Computed values

CrMgCsCl₆ (P312) / r2SCAN+U+rVV10 / unit cell volume 265.8 Å³ / number of formula units Z 1
InIrBa₃ (P2₁/c) / r²SCAN / unit cell volume 787.8 Å³ / number of atoms in the cell 20
Ba₄Se₃ (R3̄m) / GGA-PBEsol / unit cell volume (hexagonal axes) 839.9 Å³ / number of atoms in the cell 21 / volume per atom 39.99 Å³
ReTlS₄ (I4₁/amd) / revTPSS / unit cell volume 724.3 Å³ / number of atoms in the cell 24
PbHfO3 (R3m) / r2SCAN-L / unit cell volume (hexagonal axes, 15 atoms) 214.4 Å³
MgCdGe2As4 (I-4) / r2SCAN+rVV10 / unit cell volume (16 atoms) 394.4 Å³
Ba(ClO4)2·3H2O (P63/m) / r²SCAN / unit cell volume (40 atoms) 440.0 Å³
ZrMnO4 (P21/c) / r²SCAN / unit cell volume 131.5 Å³ / number of atoms in the cell 12
ZnCsSbBr₆ (P312) / SCAN+rVV10 / unit cell volume (9 atoms) 341.3 Å³
Sn₂BiKO₆ (Amm2) / SevenNet-l3i5 (machine-learned potential) / unit cell volume 282.8 Å³ / number of atoms in the cell 20
vanadium pentoxide (F4̄3m) / r2SCAN+rVV10 / unit cell volume 750.4 Å³ / number of formula units Z 8
PdNiF6 (R-3) / r²SCAN / unit cell volume (hexagonal axes, Z = 3) 279.2 Å³